r2SCAN+U+rVV10 gives Cu3NiBr8 (space group C2/m, No. 12) an electron effective mass along [001] of 3.9 mₑ and an electron mass parallel to the b-axis of 4.0 mₑ.